We ran DFT (r2SCAN) on UCu4Au (F-43m) and found that its shortest Cu–Cu distance is 2.49 Å, its shortest Cu–Au distance is 2.95 Å and its shortest U–Cu distance is 2.96 Å. When Fm-3m Pb(111) on P42/ncm AuI(001) is calculated with r²SCAN+rVV10 (remark: this method failed a lab check: work of separation), the work of separation per unit area is 0.324 J/m^2.